a learned potential run on a-Al₀.₆₆Ta₀.₁₄Si₀.₁₃Sc₀.₀₇Ox finished: volumetric mass density = 3.789 g/cc, number density = 79.922 atoms/nm³, mean coordination of the cations = 4.639
r2SCAN meta-GGA run on NbPt₅ [Cmmm, no. 65] finished: ρ_calc = 19.00 g/cc, signed distance to the hull of all other phases (positive above) = 15 meV atom⁻¹, cohesive energy of the solid = 6.33 eV per atom, density of states at the Fermi level = 0.75 per eV per atom
r2SCAN meta-GGA run on Mg₅Tc₂N₈ [Pc, no. 7] finished: ρ_calc = 3.55 g/cc, cohesive energy of the solid = 4.58 eV per atom
r2SCAN meta-GGA run on ScCoGe [Pnma, no. 62] finished: ρ_calc = 6.34 g/cc, cohesive energy of the solid = 4.90 eV per atom, density of states at the Fermi level = 0.292 per eV per atom
r2SCAN+rVV10 run on Ba₃InAs₃ [Pnma, no. 62] finished: ρ_calc = 5.35 g/cc, signed distance to the hull of all other phases (positive above) = -36 meV atom⁻¹, cohesive energy of the solid = 3.87 eV per atom
r2SCAN meta-GGA run on LuFe2Si2 [I4/mmm] finished: ρ_calc = 7.61 g/cc, signed distance to the hull of all other phases (positive above) = -35 meV atom⁻¹, cohesive energy of the solid = 5.16 eV per atom, density of states at the Fermi level = 0.30 per eV per atom
HSE06 hybrid DFT run on Li₃Hg₂In₃Se₃S₅ [P1, no. 1] finished: ρ_calc = 4.865 g/cc, average nearest-neighbour interatomic distance = 2.487 Å, lattice parameter along the a axis = 5.847 Å, unit-cell edge length b = 5.899 Å, unit cell dimension c = 11.52 Å, Se–neighbour distance averaged over the 4 closest atoms = 2.582 Å
r2SCAN meta-GGA run on TiNi₃Pt₄ [I4/mmm, no. 139] finished: ρ_calc = 15.4 g/cc